{"compound": "CeIr", "space_group": "Cmcm", "method": "r2SCAN+rVV10", "unit-cell volume [Å³]": 172.1, "number of formula units Z": 4, "volume per atom [Å³]": 21.51}
{"compound": "Ag₃AuLa₃", "space_group": "Imm2", "method": "DFT (r2SCAN)", "cell volume [Å³]": 380.3, "number of formula units Z": 2}